Bi2Te3-type indium(III) telluride (R-3m), +1.2% uniaxial strain along [0001] by LDA+SOC -> density of states within about 0.2 eV of the Fermi energy 0.357 states/eV per atom
monoclinic MnPtTe$_{4}$ (P2/m) by r²SCAN+rVV10 (remark: not the ground state) -> density of states within about 0.2 eV of the Fermi energy 0.341 states/eV per atom, spin polarization ratio near the Fermi energy 57.06 %, maximum local spin moment 3.859 μ_B
rhombohedral CdOSc$_{2}$ (R3m), on the lattice of MgSc2O by r²SCAN -> density of states within about 0.2 eV of the Fermi energy 0.656 states/eV per atom, Fermi-surface average of v$_{F}$ 2.935 10⁵ m/s, unscreened plasma energy averaged over polarisation directions 3.303 eV, intraband plasma energy for polarisation parallel to the basal plane 3.881 eV, Drude plasma energy ħω_p along the c axis 1.613 eV, product of resistivity and electron mean free path, averaged over directions 17.39 10⁻¹⁶ Ω m²
CaPd2PGe (I4mm) by LDA -> density of states within about 0.2 eV of the Fermi energy 0.478 states/eV per atom
Fe3Al2 (Fdd2), -2.4% biaxial strain in the (010) plane by PBEsol -> density of states within about 0.2 eV of the Fermi energy 0.792 states/eV per atom, spin polarization ratio near the Fermi energy -27.42 %, maximum local spin moment 1.960 μ_B, mean in-plane normal stress in the tension-positive convention -7.620 GPa
rhombohedral Ag$_{2}$AuPt (R-3m), +2.4% uniaxial strain along [0001] by AM05 -> density of states within about 0.2 eV of the Fermi energy 0.344 states/eV per atom, Fermi-surface average of v$_{F}$ 9.619 10⁵ m/s
hexagonal Ag$_{2}$CuMg$_{3}$Y$_{3}$ (P-62m) by PBEsol -> density of states within about 0.2 eV of the Fermi energy 0.855 states/eV per atom
tetragonal BaFMnP (P4/nmm) by mBEEF -> density of states within about 0.2 eV of the Fermi energy 0.290 states/eV per atom, spin polarization ratio near the Fermi energy -52.51 %, maximum local spin moment 4.316 μ_B
cubic AlCu$_{4}$Ti (F-43m) by PBEsol -> density of states within about 0.2 eV of the Fermi energy 0.922 states/eV per atom, G$_{Hill}$ 62.93 GPa, Young's modulus E in the Hill approximation 166.2 GPa, elastic tensor component C$_{11}$ 207.8 GPa, elastic tensor component C$_{12}$ 127.5 GPa, elastic tensor component C$_{44}$ 85.08 GPa
tetragonal AuIn$_{2}$Rh (P4/mmm), on the lattice of IrRhIn2 by r²SCAN -> density of states within about 0.2 eV of the Fermi energy 0.337 states/eV per atom, Fermi-surface average of v$_{F}$ 8.703 10⁵ m/s, unscreened plasma energy averaged over polarisation directions 6.719 eV, intraband plasma energy for polarisation parallel to the basal plane 7.167 eV, Drude plasma energy ħω_p along the c axis 5.718 eV, product of resistivity and electron mean free path, averaged over directions 10.25 10⁻¹⁶ Ω m²
Pt2Cu5Ni (I4/mmm), -1% biaxial strain in the (100) plane by BEEF-vdW (remark: doubtful: the average over energy may be far from the value at the Fermi level itself, and can even change the other way) -> density of states within about 0.2 eV of the Fermi energy 0.724 states/eV per atom
SbO2At (Cmcm), -1% biaxial strain in the (001) plane by optB88-vdW (remark: doubtful: it relaxed to a cell whose proportions differ from the given one's by over 8%) -> density of states within about 0.2 eV of the Fermi energy 0.575 states/eV per atom, energy relative to the unstrained structure 2.096 meV atom⁻¹, mean in-plane normal stress in the tension-positive convention -0.955 GPa